First-principles data

VO2F in C2/m by r2SCAN+U (remark: without LO-TO splitting) → highest optical phonon frequency at Γ 1083 cm^-1
Sr3CaSb2 in Immm by r2SCAN+rVV10 → number of electrons per f.u. not assigned to any atom 0.73
CuGa2AsSe2 in I-4m2, No. 119 by r2SCAN + SOC (remark: The undoped crystal's own electrons and holes change the coefficient by 10 μV/K or more up to 10¹⁸ per cm³ at 300 K, up to 10¹⁹ at 600 K and up to 10²⁰ at 900 K, and the second set's often at heavier doping and lower temperature too. Those values, of which some even have their sign reversed, hang on the gap, and on giving electrons and holes the same relaxation time. r2SCAN usually makes a gap too narrow. HSE06 gives these bands a gap of 0.82 eV) → Seebeck coefficient α at 300 K without doping -216 uV/K, Seebeck coefficient α at 600 K without doping -113 uV/K, Seebeck coefficient α at 900 K without doping -90 uV/K
Cs2CuPu3O12 in C2/m, No. 12 by DFT-r2SCAN → magnitude of m_s(Cu) with SOC 0.60 Bohr magnetons